First-principles data

Mn8Si (space group Fmm2) by r2SCAN -> average volume per atom 13.5 A^3/atom
AsRbSe3 (space group P21) by r2SCAN+rVV10 -> average volume per atom 31.1 A^3/atom
CaTl2 (space group P63/mmc) by r2SCAN -> average volume per atom 28.9 A^3/atom
Cs2Hg2Br2ICl3 (space group Pm) by PBEsol -> average volume per atom 40.6 A^3/atom